compound; symmetry; case; lab value; functional; remark; result
Ga₂Al₃O₈; C2/m; -; -; r2SCAN; without LO-TO splitting; top optical phonon 785 cm⁻¹
disodium hexafluorozirconate; P2₁/c; -; -; r2SCAN; -; "nearest neighbours (Zr–F) 2.01 Å; nearest neighbours (Na–F) 2.23 Å"
Ti2AlO; P63/mmc; -; -; r2SCAN; -; "interband ε2 (3 eV) 11; interband ε2 (5 eV) 9.1"
Sr₆Se₅S; C2/m; (010) surface, Sr₂Se₂-terminated, with Sr₂SeS beneath, from the bulk band edges; -; r2SCAN+rVV10; -; surface ionization energy 4.99 eV
CuIn₂Se₄; I4̄; -; -; r2SCAN+rVV10; -; net moment 0.00 μB per atom
germania; C2/m; (100) surface, t_film = 13.7 Å; bulk GeO2 (rutile, P42/mnm): band gap = 4.68 eV; HISS; -; theoretical band gap 5.47 eV
Y12Co6Ag; Im-3; -; -; r2SCAN; -; electrons outside the atoms per formula unit 1.44
NaInSb; P1; Te_Sb defect (8-fold site), 1 in every 12 substituted; -; PBEsol; doubtful; substitution energy -0.42 eV